Simulation summary

We ran r2SCAN meta-GGA on La2Sn2O7 in Fd-3m and found that its m$_{e}$* is 0.37 m0.
When Ag$_{4}$CaF$_{6}$ in P1 is calculated with r2SCAN meta-GGA, the m$_{e}$* is 0.58 m0.
We ran r2SCAN+U on NiO$_{6}$Sr$_{4}$ in R$\bar{3}$c and found that its m$_{e}$* is 3.90 m0.
We ran r2SCAN+U on CMnNaO$_{7}$P in P2$_{1}$ and found that its m$_{e}$* is 2.50 m0.
We ran MVS on NaAlS2 in C2/c and found that its m$_{e}$* is 0.34 m0.
We ran HSE06 + SOC on tantalum nickel sulfide (Ta$_{2}$NiS$_{5}$) in Cmcm and found that its m$_{e}$* is 0.86 m0.
We ran sX-LDA on C14H12N2O4 in P-1 (remark: doubtful) and found that its m$_{e}$* is 2.95 m0.
When C$_{16}$H$_{14}$N$_{4}$O$_{6}$ in C2/c is calculated with r2SCAN+rVV10, the m$_{e}$* is 4.00 m0.
When As$_{2}$Mg$_{2}$O$_{8}$Sr in R$\bar{3}$ is calculated with PBEsol+D3(BJ), the m$_{e}$* is 0.40 m0.
We ran r2SCAN meta-GGA on CoNaSe$_{3}$Zr in P2$_{1}$/m and found that its m$_{e}$* is 0.59 m0.
When lawsonite (CaAl$_{2}$Si$_{2}$O$_{7}$(OH)$_{2}$·H$_{2}$O) in Cmcm is calculated with r2SCAN meta-GGA, the m$_{e}$* is 0.47 m0.
When Al$_{2}$Ga$_{2}$InP$_{5}$ in Cm is calculated with DFT (PBEsol) (remark: doubtful), the m$_{e}$* is 0.36 m0.